{"formula": "Al3GaBP5", "sg": "R3m", "xc": "PET-OMat-S+D3(BJ) (machine-learned potential)", "volume per atom [Å^3/atom]": 18.5}
{"formula": "IrRh3Fe", "sg": "P21/m", "xc": "DFT (r2SCAN)", "average volume of iron atoms by Bader partitioning [Å^3]": 9.8, "average volume of rhodium atoms by Bader partitioning [Å^3]": 14.2, "average volume of iridium atoms by Bader partitioning [Å^3]": 15.7}
{"formula": "Sc4Sr2As3O2", "sg": "I4/mmm", "xc": "DFT (r2SCAN)", "reflectance (λ = 450 nm) [%]": 25, "reflectance (λ = 550 nm) [%]": 21, "reflectance (λ = 633 nm) [%]": 15, "reflectance (λ = 650 nm) [%]": 15}
{"formula": "MoTa2S4Se2", "sg": "P-6m2", "xc": "hybrid DFT (HSE06)", "remark": "doubtful: it includes the strain energy of another functional's geometry", "formation enthalpy [eV per atom]": -1.01}
{"formula": "PdDy2BaO5", "sg": "P4/mbm", "case": "substitutional magnesium impurity at the dysprosium site", "xc": "r2SCAN with HSE06 band edges", "remark": "further charges may be stable", "zero-phonon line (ZPL) for electron capture at q = 0 [eV]": 3.25, "Franck-Condon shift d_FC for capture of an electron by a center of charge 0 [eV]": 0.61, "average phonon energy for electron capture in charge state 0 [meV]": 72, "configuration-coordinate crossing-point barrier for electron capture by the 0 charge state [eV]": 2.84, "vertical emission energy for radiative electron capture by the 0 state [eV]": 2.64, "emission FWHM at room temperature for electron capture in charge state 0 [eV]": 0.53}
{"formula": "Sr2GaTaO6 (strontium gallium tantalate)", "sg": "I4/m", "case": "carriers: electrons", "xc": "hybrid DFT (HSE06)", "HSE06 electron effective mass along the lightest direction without SOC [m₀]": 1.00, "maximum eigenvalue of the non-SOC HSE06 electron effective mass tensor [m₀]": 1.75, "assured DOS mass m_d* for electrons from non-SOC HSE06 [m₀]": 2.82, "Fermi-surface complexity factor for electrons from the HSE06 hybrid functional neglecting spin-orbit interaction": 2.9, "assured electron complexity factor (HSE06, no SOC)": 2.9, "smallest same-k energy spacing of the first and second conduction bands near the band edge in HSE06 without spin-orbit interaction [eV]": 0.00}
{"formula": "ordered CuIn0.5Al0.5Se1.5S0.5", "sg": "P1", "xc": "DFT (r2SCAN)", "m_e* [m₀]": 0.14}
{"formula": "HgAg2SiSe3S", "sg": "Cm", "xc": "HSE06+D3", "volume per atom [Å^3/atom]": 23.8}